First-principles data

crystal	space group	case	method	remark	result	experiment
CaCrTeO6	P-31c	-	r²SCAN	without LO-TO splitting	highest phonon wavenumber at q = 0 (without LO–TO splitting) 739 cm^-1	-
SrSi7P10	#1	evaluated at temperature T = 600 K	r²SCAN	-	median mean free path (MFP) of heat-conducting phonons 2.8 nm; median phonon group velocity (heat-carrying modes) 1.9 km s⁻¹; κ-weighted median phonon relaxation time 1.9 ps	-
beta-Si3N4	P63/m	Si on N's site next to Ti on Si's site	r²SCAN	some electrons of Si_N–Ti_Si(-3) may be the host's own	E_bind for (Si_N–Ti_Si)^{3-} from Si_N^{-} + Ti_Si^{2-} (positive = bound) -0.10 eV	-
film of Cr2AlC(0001) on BaAgP(10-10)	-	-	r²SCAN+rVV10 with HSE06 band edges	this method failed a lab check: a barrier's change between two metals on one substrate	Ec − EF at the interface 0.60 eV; EF − Ev at the interface 0.13 eV	-
Ba2Cu3O4Br2	I4/mmm	-	r²SCAN+U	-	magnitude of the O quadrupole coupling constant 5.33 MHz; highest pure quadrupole resonance frequency of oxygen 1.51 MHz; Br-site Vzz 4.80 ×10²¹ V/m²; electric field gradient asymmetry η at the bromine nucleus 0.00; magnitude of the Br quadrupole coupling constant 35.9 MHz; highest pure quadrupole resonance frequency of bromine 17.9 MHz	-
NaCl-type CaSe	-	-	r²SCAN+rVV10	-	shear modulus μ 37.3 GPa; Young's modulus 90.9 GPa; Poisson's ratio 0.22; crystal density 3.83 g/cm3; modulus of hydrostatic compression 53.9 GPa; universal anisotropy index (5G_V/GR + KV/KR − 6) 0.38	density 3.8 g/cm³ (cubic, 298 K), bulk modulus 51 GPa
BaSrCdAsP	Cmc21	-	r²SCAN+rVV10	-	E above hull 0.0 meV/atom; cohesive energy of the solid 3.58 eV atom⁻¹; crystal density 5.04 g/cm3	-
Ca3Al4Cd2	#189	-	MACE-MPA-0 (machine-learned potential)	-	GH 19.61 GPa; VRH-averaged elastic modulus E 50.34 GPa; c11 56.34 GPa; c12 24.35 GPa; c13 32.29 GPa; c33 59.80 GPa	-